hexagonal HfSi (#194)
functional: PET-OMAD-S (machine-learned potential)
unit cell volume: 93.36 Å³
number of atoms in the cell: 4

tetragonal Sr₂ZnN₂ (#139)
functional: rev-vdW-DF2
unit cell volume: 192.5 Å³
number of formula units Z: 2

cubic Al₄Sb₃P (#215)
functional: WC
unit cell volume: 217.3 Å³
number of formula units Z: 1

trigonal Al₂Co (#164)
functional: EAM (force field)
remark: doubtful: it relaxed to a cell whose proportions differ from the given one's by over 8%
unit cell volume (Z = 1): 41.38 Å³